Calculated properties

Crystal, Space group, Theory, Result
LiScTiO4, #1, r2SCANh, calculated band gap 3.91 eV
CsCu3Te2, P-3m1, HSE06 hybrid DFT, calculated least direct gap 2.03 eV